Computed values

[r²SCAN+U] orthorhombic Ag₂GaCrF₈ [#65]: density-of-states mass of conduction electrons = 0.44 m_e, conduction band effective density of states Nc at 300 K = 7.3e+18 cm⁻³, energy distance to the next-lowest conduction band with the same spin orientation = 0.38 eV, energy of the opposite-spin conduction band minimum above the CBM = 0.04 eV, mh = 4.8 m_e, density-of-states mass md* for holes = 6.2 m_e
[r2SCAN] K2ZnPH [P21/m]: density-of-states mass of conduction electrons = 0.88 m_e, conduction band effective density of states Nc at 300 K = 2.1e+19 cm⁻³, energy of the next conduction band above the lowest one = 0.00 eV, mh = 1.7 m_e, density-of-states mass md* for holes = 7.0 m_e, effective density of states for holes at T = 300 K = 4.6e+20 cm⁻³
[r2SCAN] orthorhombic Pb₂CoNpO₈ [#65]: density-of-states mass of conduction electrons = 4.8 m_e, conduction band effective density of states Nc at 300 K = 2.6e+20 cm⁻³, energy distance to the next-lowest conduction band with the same spin orientation = 0.01 eV, mh = 16 m_e, density-of-states mass md* for holes = 10 m_e, effective density of states for holes at T = 300 K = 8e+20 cm⁻³
[r2SCAN] trigonal BaIrTeO₆ [#149]: density-of-states mass of conduction electrons = 6.7 m_e, conduction band effective density of states Nc at 300 K = 4.4e+20 cm⁻³, energy distance to the next-lowest conduction band with the same spin orientation = 0.01 eV, energy of the opposite-spin conduction band minimum above the CBM = 1.77 eV, mh = 6.2 m_e, density-of-states mass md* for holes = 5.1 m_e
[r²SCAN+rVV10] monoclinic C₁₅H₁₅Cl₅Cu₅N₃S₃ [#8]: density-of-states mass of conduction electrons = 4.1 m_e, conduction band effective density of states Nc at 300 K = 2.1e+20 cm⁻³, energy of the next conduction band above the lowest one = 0.14 eV, mh = 4.2 m_e, density-of-states mass md* for holes = 5.7 m_e, effective density of states for holes at T = 300 K = 3.5e+20 cm⁻³
[r²SCAN+rVV10] cubic Tl₃TaSe₄ [#217]: density-of-states mass of conduction electrons = 2.7 m_e, conduction band effective density of states Nc at 300 K = 1.1e+20 cm⁻³, energy of the next conduction band above the lowest one = 0.08 eV, mh = 0.83 m_e, density-of-states mass md* for holes = 3.4 m_e, effective density of states for holes at T = 300 K = 1.6e+20 cm⁻³
[r²SCAN+U] orthorhombic TlMnZrF₇ [#63]: density-of-states mass of conduction electrons = 2.2 m_e, conduction band effective density of states Nc at 300 K = 8e+19 cm⁻³, energy distance to the next-lowest conduction band with the same spin orientation = 0.06 eV, density-of-states mass md* for holes = 30 m_e, effective density of states for holes at T = 300 K = 4.1e+21 cm⁻³, energy offset ΔE to the next same-spin valence band = 0.00 eV
[r²SCAN+rVV10] rhombohedral CsTl₂ScCl₆ [#148]: density-of-states mass of conduction electrons = 6.5 m_e, conduction band effective density of states Nc at 300 K = 4.2e+20 cm⁻³, energy of the next conduction band above the lowest one = 0.00 eV, mh = 2.6 m_e, density-of-states mass md* for holes = 2.6 m_e, effective density of states for holes at T = 300 K = 1.1e+20 cm⁻³
[r²SCAN+U+rVV10] NiSb2F8·6H2O [P21/c]: density-of-states mass of conduction electrons = 8.7 m_e, conduction band effective density of states Nc at 300 K = 6.4e+20 cm⁻³, energy distance to the next-lowest conduction band with the same spin orientation = 0.00 eV, energy of the opposite-spin conduction band minimum above the CBM = 0.34 eV, mh = 28 m_e, density-of-states mass md* for holes = 8.1 m_e
[r²SCAN+rVV10] salesite (Cu(IO₃)(OH)): density-of-states mass of conduction electrons = 8.9 m_e, conduction band effective density of states Nc at 300 K = 6.7e+20 cm⁻³, energy distance to the next-lowest conduction band with the same spin orientation = 0.00 eV, mh = 9.3 m_e, density-of-states mass md* for holes = 14 m_e, effective density of states for holes at T = 300 K = 1.3e+21 cm⁻³
[r²SCAN+U] LiMn(PO4)(OH) [P-1]: density-of-states mass of conduction electrons = 3.2 m_e, conduction band effective density of states Nc at 300 K = 1.4e+20 cm⁻³, energy distance to the next-lowest conduction band with the same spin orientation = 1.14 eV, mh = 6.6 m_e, density-of-states mass md* for holes = 8.7 m_e, effective density of states for holes at T = 300 K = 6.4e+20 cm⁻³
[r²SCAN+rVV10] monoclinic C₈H₇NS [#4]: density-of-states mass of conduction electrons = 2.6 m_e, conduction band effective density of states Nc at 300 K = 1.1e+20 cm⁻³, energy of the next conduction band above the lowest one = 0.34 eV, mh = 5.4 m_e, density-of-states mass md* for holes = 6.1 m_e, effective density of states for holes at T = 300 K = 3.8e+20 cm⁻³